Computed values

Formula, Space group, Method, Result
tetragonal NbGaO₄, "I-4, No. 82", optPBE-vdW, energy relative to the C2/m structure 121.6 meV/atom
tetragonal Pd₃HfMg₂, "P4/mmm, No. 123", DFT (r2SCAN), unscreened plasma energy of free electrons 6.01 eV; least unscreened plasma energy over polarisations 5.82 eV; lowest plasmon 12.58 eV; plasmonic quality −ε1/ε2 at 633 nm 0.64; sunlight absorbed by an opaque piece 33 %; daylight through a 10 nm film 42 %
YIrSi, Pnma, r2SCAN+DMFT at 600 K with a fixed double counting, "magnetic ions' share of the states at the poorer edge of the gap by DMFT, taken as 0 if there is no gap or a wide band sets it 0.00 %"
ZrNb2, P63/mmc, DFT (r2SCAN), colour CIELAB (L*) 83; colour CIELAB (a*) -1; colour CIELAB (b*) 0.00; colour CIELAB (C*) 1
tetragonal AuK₂Cl₄, "P4/mmm, No. 123", r2SCAN+rVV10, volume 28.9 Å³/atom
orthorhombic HgAuCsTe₂, "Cmme, No. 67", MACE-MPA-0 (machine-learned potential), shear modulus (Hill average) 4.34 GPa; Young's modulus (Hill average) 11.87 GPa; Poisson's ratio (Hill average) 0.366; longitudinal speed of sound in a polycrystal 1.767 km/s; transverse speed of sound in a polycrystal 0.813 km/s; elastic Debye temperature 79.96 K
cubic ZnCuZr₆, "Pm-3, No. 200", DFT (r2SCAN), formation energy -0.05 eV/atom
monoclinic NbNiFrO₂F₄, "C2, No. 5", r2SCAN+U, formation energy -2.88 eV/atom